Q: What does r2SCAN+rVV10 give for Tl2Te (space group P-3m1)?
A: The unit cell volume is 103.6 Å³ and the number of atoms in the cell is 3.

Q: What does GGA-PBE give for Nd2Fe3MnSi4 (space group P-4m2, No. 115)?
A: The unit cell volume (10 atoms) is 159.7 Å³.

Q: What does r²SCAN give for SrBiF6 (space group C222, No. 21)?
A: The volume of the conventional unit cell is 479.7 Å³, the number of formula units Z is 4 and the volume per atom is 14.99 Å³.

Q: What does GGA-PBE give for ordered Hg0.5Zn0.5Te (space group R3m, No. 160)?
A: The cell volume V (hexagonal axes) is 396.4 Å³ and the number of atoms in the cell is 12.

Task: estimate the PET-OMAD-S (machine-learned potential) result for ScAg2Ga (space group Fm-3m, No. 225).
Answer: unit cell volume 273.8 Å³ and number of atoms in the cell 16

Task: estimate the r2SCAN+rVV10 result for LuAuSe2 (space group C2/m, No. 12).
Answer: unit-cell volume 223.8 Å³, number of atoms in the cell 8 and volume per atom 27.97 Å³

Q: What does HSEsol give for Tl24Hg7SnBr40 (space group I-4m2)?
A: The unit cell volume is 4588 Å³ and the number of atoms in the cell is 144.

Q: What does EAM (force field) give for β-TiPt?
A: The unit cell volume is 33.33 Å³ and the number of atoms in the cell is 2.